First-principles data

C16H13NO4 (P-1) | r²SCAN+rVV10 shifted to the HSE06 gap | n∞ 1.88 | high-frequency dielectric constant ε∞ 3.55 | optical constant n at 589 nm 1.99 | long-wavelength birefringence 0.454 | optical birefringence at 589 nm 0.584 | Abbe number 8.7